Simulation summary

crystal	symmetry	theory	remark	result
PdK2H6	#225	PBEsol	-	conventional cell volume (Z = 4) 526.1 Å³
Mo3Cu	Pm-3m	vdW-DF2	-	conventional cell volume (4 atoms) 63.26 Å³
GaSrS3	#15	r2SCAN	-	conventional cell volume (40 atoms) 948.4 Å³; volume per atom 23.71 Å³
Ru3Ta	#221	PBE	-	conventional cell volume (4 atoms) 59.12 Å³; volume per atom 14.78 Å³
Cd2STe	#123	PBE	-	conventional cell volume 100.2 Å³; number of formula units Z 1
CsKFe4O7	P312	HSE06	-	conventional cell volume (13 atoms) 168.0 Å³
Bi4Zn4CaSr	#12	SevenNet-l3i5 (machine-learned potential)	-	conventional cell volume 588.5 Å³; number of formula units Z 2
BaSr3H4P4	Imm2	rev-vdW-DF2	-	conventional cell volume (24 atoms) 554.3 Å³; volume per atom 23.10 Å³
Ni3CuSn2	P-6m2	SevenNet-0 (machine-learned potential)	-	conventional cell volume 87.12 Å³; number of formula units Z 1
LaCu3Pt2	P6/mmm	PET-OMat-S (machine-learned potential)	-	conventional cell volume 103.0 Å³; number of atoms in the cell 6; volume per atom 17.16 Å³
C14H14Br2N2OZn	#2	r²SCAN+D3(BJ)	doubtful: the cell isn't fully relaxed	conventional cell volume (68 atoms) 760.3 Å³
UPa3Rb4O12	#229	r2SCAN	-	conventional cell volume 667.2 Å³; number of atoms in the cell 40
gallium(III) antimonide-I	-	PBEsol	-	conventional cell volume 227.9 Å³; number of atoms in the cell 8
VZrC	#11	GAM	-	conventional cell volume (6 atoms) 83.89 Å³
TiZr3F8	#160	HSE06+D3	-	conventional cell volume (hexagonal axes) 481.0 Å³; number of formula units Z 3
SnAl3WTi	#43	PBEsol	-	conventional cell volume 923.1 Å³; number of formula units Z 8
Pb3InAg4Ba2	#115	MS-B86bl	-	conventional cell volume (10 atoms) 282.4 Å³
Ga4Zn2La3	#12	SevenNet-0 (machine-learned potential)	-	conventional cell volume 432.4 Å³; number of formula units Z 2; volume per atom 24.02 Å³
Cr2FeAl	Pmmm	BLYP	doubtful: the run may have ended in a false, metastable or unconverged electronic or spin state	conventional cell volume 48.43 Å³; number of atoms in the cell 4
In2AlN3	P3m1	LDA	-	conventional cell volume 80.16 Å³; number of atoms in the cell 6
MoSnO5	#4	r²SCAN+rVV10	-	conventional cell volume (28 atoms) 332.9 Å³
BaHAt	#129	r²SCAN+rVV10	-	conventional cell volume 180.0 Å³; number of atoms in the cell 6
Mg6YSr	#38	r2SCAN	-	conventional cell volume 435.0 Å³; number of formula units Z 2
MoAuAsS	R3m	r²SCAN+rVV10	-	conventional cell volume (hexagonal axes, 12 atoms) 211.2 Å³